In3NAsSb (P3m1, #156), uniaxially strained by +0.5% along [1-100]
functional: MS2
density of states within about 0.2 eV of the Fermi level: 0.167 states/eV per atom

AlB2-type ScB2
functional: LDA
density of states within about 0.2 eV of the Fermi level: 0.311 states/eV per atom
mean Fermi velocity: 5.981 10⁵ m/s

VRuPtPd (Pmmm, #47), lattice fixed to that of TaRuPtPd
functional: PBEsol
density of states within about 0.2 eV of the Fermi level: 1.058 states/eV per atom
mean Fermi velocity: 2.784 10⁵ m/s

Y2AlSi2 (Immm, #71), under biaxial strain of +1% in the (001) plane, other dimensions fixed
functional: LDA
density of states within about 0.2 eV of the Fermi level: 0.506 states/eV per atom
energy relative to the unstrained cell: 2.658 meV/atom
mean in-plane stress, positive in tension: 2.168 GPa

NbSnS2Se2 (P-3m1, #164)
functional: r2SCAN+D3(BJ)
density of states within about 0.2 eV of the Fermi level: 0.358 states/eV per atom

Pt4S5Te3 (Pm), sheet, 2 layers
functional: LDA
density of states within about 0.2 eV of the Fermi level: 0.184 states/eV per atom

BaIrF6 (R-3m, #166)
functional: SOGGA
density of states within about 0.2 eV of the Fermi level: 0.925 states/eV per atom
spin polarisation near the Fermi level: -97.89 %
largest spin moment on one atom: 0.693 μB

CaYLi2Ga2 (P-3m1)
functional: HSE06
density of states within about 0.2 eV of the Fermi level: 0.493 states/eV per atom

SnSi3Ge4 (P3m1, #156), at 1 GPa
functional: MS-PBEl
density of states within about 0.2 eV of the Fermi level: 0.078 states/eV per atom

CuIn2S4 (I-4, #82)
functional: optB86b-vdW
density of states within about 0.2 eV of the Fermi level: 0.764 states/eV per atom

AgZr2Sn (I4/mmm, #139)
functional: r2SCAN
density of states within about 0.2 eV of the Fermi level: 0.762 states/eV per atom
mean Fermi velocity: 3.719 10⁵ m/s
Drude plasma energy (mean over directions): 3.882 eV
Drude plasma energy (in the basal plane): 4.439 eV
Drude plasma energy (along c): 2.410 eV
resistivity times mean free path, ρλ (mean over directions): 13.42 10⁻¹⁶ Ω m²

SrCaCu2As2 (P-3m1), +0.75% uniaxial strain along [0001]
functional: rMS-RPBEl
density of states within about 0.2 eV of the Fermi level: 0.107 states/eV per atom

PdTiNi2Ge2 (P-6m2, #187), lattice fixed to that of PdCoNi2Ge2
functional: r2SCAN
density of states within about 0.2 eV of the Fermi level: 0.620 states/eV per atom

Lu6In2O (Fm-3m)
functional: HSE06
density of states within about 0.2 eV of the Fermi level: 0.719 states/eV per atom

TaRh2Cu (P4/mmm)
functional: PBEsol
density of states within about 0.2 eV of the Fermi level: 0.164 states/eV per atom
mean Fermi velocity: 5.592 10⁵ m/s
shear modulus (Hill average): 116.4 GPa
Young's modulus (Hill average): 303.4 GPa
elastic constant C11: 372.1 GPa
elastic constant C12: 165.5 GPa

Ta2WMn, (100) slab, ≈9-Å-thick layer, film plane {110} in the underlying cubic frame, outermost Mn exchanged for Cu
functional: HSE06
density of states within about 0.2 eV of the Fermi level: 0.514 states/eV per atom

Ir7Cd (Fm-3m, #225), lattice fixed to that of Ir7In
functional: LDA (VWN)
remark: doubtful
density of states within about 0.2 eV of the Fermi level: 0.824 states/eV per atom

CoIn6 (P4/mmm, #123), uniaxially strained by -1% along [100]
functional: r2SCAN
density of states within about 0.2 eV of the Fermi level: 0.623 states/eV per atom
energy relative to the unstrained cell: 0.639 meV/atom
uniaxial stress, positive in tension: -0.729 GPa

L1₂-ordered Pt3Ag, (001) plane strained biaxially by +2.4%
functional: vdW-DF3-opt2
density of states within about 0.2 eV of the Fermi level: 0.931 states/eV per atom
mean Fermi velocity: 4.122 10⁵ m/s
mean in-plane stress, positive in tension: 3.485 GPa

Hf2MoAu (Fm-3m, #225)
functional: PBEsol
density of states within about 0.2 eV of the Fermi level: 0.761 states/eV per atom
mean Fermi velocity: 4.211 10⁵ m/s
shear modulus (Hill average): 59.18 GPa
Young's modulus (Hill average): 159.4 GPa
elastic constant C11: 226.1 GPa
elastic constant C12: 147.2 GPa

Pd2AgSn2 (P-3m1), (10-10) surface, 11.8 Å film
functional: LDA
density of states within about 0.2 eV of the Fermi level: 0.396 states/eV per atom

Ba2AuAg3Ge4 (P-4m2, #115), at 3 GPa
functional: MS0
density of states within about 0.2 eV of the Fermi level: 0.453 states/eV per atom

TiAg2In4 (P4/mmm, #123)
functional: PBEsol
density of states within about 0.2 eV of the Fermi level: 0.432 states/eV per atom
shear modulus (Hill average): 34.27 GPa
Young's modulus (Hill average): 90.27 GPa
elastic constant C11: 134.3 GPa
elastic constant C12: 40.84 GPa
elastic constant C13: 67.09 GPa

Ir5Si (Cmmm, #65), lattice fixed to that of Co5Si
functional: vdW-DF-cx
density of states within about 0.2 eV of the Fermi level: 0.520 states/eV per atom

BaPdSnSi2 (I4mm, #107)
functional: mBEEF
density of states within about 0.2 eV of the Fermi level: 0.354 states/eV per atom

Ba2Cd6BiSb (Amm2, #38), lattice fixed to that of Ba2In6BiSb
functional: rMS-RPBEl
density of states within about 0.2 eV of the Fermi level: 0.253 states/eV per atom

Fr2ZnF5 (P4/mmm), +2% uniaxial strain along [110]
functional: optB88-vdW
remark: doubtful: the average over energy may be far from the value at the Fermi level itself, and can even change the other way
density of states within about 0.2 eV of the Fermi level: 0.896 states/eV per atom

AuZn2Ge (P4/mmm, #123)
functional: PBEsol
density of states within about 0.2 eV of the Fermi level: 0.317 states/eV per atom
mean Fermi velocity: 10.24 10⁵ m/s

HfPdSi (P21/m, #11), (010) surface, d_slab = 5.8 Å
functional: r2SCAN
density of states within about 0.2 eV of the Fermi level: 0.520 states/eV per atom

Co3RuNi4 (P4/mmm, #123)
functional: r2SCAN
density of states within about 0.2 eV of the Fermi level: 0.861 states/eV per atom
spin polarisation near the Fermi level: -41.96 %
largest spin moment on one atom: 1.993 μB

Pd2Cu2Sn (I4mm, #107)
functional: HISS
density of states within about 0.2 eV of the Fermi level: 0.245 states/eV per atom

YMn2Ge2 (I4/mmm, #139), (100) surface, d_slab = 7.8 Å
functional: PBEsol
density of states within about 0.2 eV of the Fermi level: 0.670 states/eV per atom
spin polarisation near the Fermi level: -15.86 %
largest spin moment on one atom: 2.816 μB